## MgGa2S4 in I-4
r2SCAN+rVV10 results
heat of formation: -1.08 eV per atom

## GaIn8 in I4/mmm, #139
DFT-r2SCAN results
heat of formation: 0.03 eV per atom

## SnSiSe4 in I-4, #82
DFT-r2SCAN results
heat of formation: -0.46 eV per atom

## Na2CuBr4 in Cmmm
DFT-PBEsol results
heat of formation: -1.09 eV per atom

## LaCuTe2 in I-42d
DFT-r2SCAN results
heat of formation: -1.01 eV per atom

## Li2In2W3TeO16 in P2
DFT-r2SCAN results
heat of formation: -2.07 eV per atom

## Na2FeSe2 in Ibam
DFT-r2SCAN results
heat of formation: -0.97 eV per atom

## AlGa6Sc5 in Immm, #71
DFT-r2SCAN results
heat of formation: -0.56 eV per atom

## Sn3GeTe4 in R3m, #160
DFT-r2SCAN results
heat of formation: -0.20 eV per atom

## YGdO4 in C2/m, #12, C2/m order with 64% unlike pairs
MACE-MPA-0 (machine-learned potential) results
heat of formation: -3.09 eV per atom

## Ca3Ni4Zn4 in I-43m
DFT-r2SCAN results
heat of formation: -0.26 eV per atom

## Ag2TeBr6 in R-3, #148
rev-vdW-DF2 results
heat of formation: -0.57 eV per atom

## PdBa2 in I4/mmm, #139
r2SCAN-L results
heat of formation: -0.39 eV per atom

## ScLiGeO4 in P4122, #91
DFT-r2SCAN results
heat of formation: -2.67 eV per atom

## CdK2GeS4 in I-42m, #121
r2SCAN+rVV10 results
heat of formation: -1.04 eV per atom

## HIO3 in P212121, #19
r2SCAN+rVV10 results
heat of formation: -0.53 eV per atom
measured: formation enthalpy = -230.1 kJ/mol (single crystal, 298 K)

## TiHf2Si2 in C2/m, #12
DFT (LDA) results
remark: doubtful: it includes the strain energy of another functional's geometry
heat of formation: -0.72 eV per atom

## RuIrO3 in Pm
DFT-r2SCAN results
heat of formation: -0.94 eV per atom

## CuInRb2Cl6 in Fm-3m, #225
MACE-MPA-0 (machine-learned potential) results
heat of formation: -1.44 eV per atom

## Ga9Ca3Ge2 in Immm, #71
DFT-r2SCAN results
heat of formation: -0.34 eV per atom

## LaMg8Pd4 in I4/mmm
DFT-r2SCAN results
heat of formation: -0.48 eV per atom

## VRuYO6 in P21/c, #14
DFT-r2SCAN results
heat of formation: -2.45 eV per atom

## Al4Ac3LaO12 in P4/mmm, #123
DFT-HSE06 results
heat of formation: -3.42 eV per atom

## Ti2V2Si4As3P in I4mm
r2SCAN+SOC results
heat of formation: -0.56 eV per atom